Calculated properties

Crystal	Symmetry	Theory	E_hull [meV per atom]	Cohesive energy [eV/atom]	Total density of states (TDOS) at E_F [per eV per atom]	Bare electronic specific heat coefficient γ [mJ/(mol K²)]	Mass density [g cm⁻³]	SOC-corrected formation energy [eV/atom]
Ta6W5Ir	Immm	DFT (r2SCAN)	18	8.13	0.43	12.1	18.26	-0.245